DFT results

compound & space group & method & RPBE molecular adsorption energy of N2 [eV] \\
\hline
V2GaC (10-10) & P6_3/mmc, No. 194 & RPBE & -0.38 \\
Hf2AlGe3 (001) & Amm2, No. 38 & RPBE & -0.17 \\